Computed values

Formula, Symmetry, Case, Functional, γ [mJ/(mol K²)], lab value
Sc4TiSb5(001) surface, I4/mmm, 14.4 Å thick film, PBEsol+DMFT, 8.04, -
Ti3GaB, Pm-3m, -, PBEsol+DMFT, 9.025, -
ZrCo5NiGe6, Cmm2, -1% biaxial strain in the (010) plane, PBEsol+DMFT, 41.56, -
Pd4PtAg4, I4/mmm, uniaxially strained by -1% along [001], PBEsol+DMFT, 9.720, -
Ti3InN, R-3m, -, PBEsol+DMFT, 14.320, -
TiCo6Ge5, Cmmm, -, PBEsol+DMFT, 63.52, -
MgCoNi2B, P4/mmm, -, PBEsol+DMFT, 3.235, -
CaPtFeGe2, I-4m2, on the lattice of CaCuFeGe2, PBEsol+DMFT, 8.150, -
Zr5Mo, Cmmm, at 16 GPa, PBEsol+DMFT, 17.856, -
LaVGeN, P4/nmm, -, PBEsol+DMFT, 5.932, -
CoNi2InSb, P-6m2, uniaxially strained by +0.75% along [1-100], PBEsol+DMFT, 17.290, -
Ta4Ni3, P6/mmm, -, PBEsol+DMFT, 16.625, -
VCo4Ga3, Cmcm, -, PBEsol+DMFT, 42.040, -
CoCu, P4/nmm, P = 10 GPa, PBEsol+DMFT, 25.20, -
Nb2C (niobium hemicarbide), P-3m1, "[1-100], [11-20] shear strain component = +3.6%", PBEsol+DMFT, 3.015, "unstrained NbC0.5 (alloy, orthorhombic): Sommerfeld coefficient 0.839 mJ/(mol K²)"
TiSnO, P3m1, -, PBEsol+DMFT, 4.293, -
RbMoTeO6, P312, uniaxially strained by +1% along [0001], PBEsol+DMFT, 7.686, -
Ti6Ni2N(100) surface, C2/m, 5.0 Å thick film, PBEsol+DMFT, 50.193, -
Ta3WMo2, P4/mmm, -, PBEsol+DMFT, 9.582, -
Mg2RuGa3, R-3m, -, PBEsol+DMFT, 4.794, -
Sr2Rh3Mg, R-3m, -, PBEsol+DMFT, 7.818, -
Ru2Co11NiZn2, I4/mmm, +1% biaxial strain in the (001) plane, PBEsol+DMFT, 169.8, -
TaNiGa, P-62m, -, PBEsol+DMFT, 3.954, -
RuCo6Ag3, P3m1, uniaxially strained by +1.2% along [1-100], PBEsol+DMFT, 127.1, -